DFT results

1. AgLiSe (space group P4/mmm): PET-OMAD-S (machine-learned potential) unit cell volume (3 atoms) 68.93 Å³